Simulation summary

Calculations on Hf2TeSeS8 (space group #2) with optB88-vdW (remark: doubtful: it includes the strain energy of another functional's geometry) yield an energy of mixing ΔE_mix (reference states: HfTeS4 and HfSeS4, both in space group C2/m) of 4.167 meV/atom.